Simulation summary

## rhombohedral AlO6Sc3 (R-3, No. 148)
r2SCAN for the defects, against the other code's G0W0 band edges results
p-type doping limit above G0W0's valence-band top: 1.47 eV
n-type doping limit below G0W0's conduction-band bottom: 0.76 eV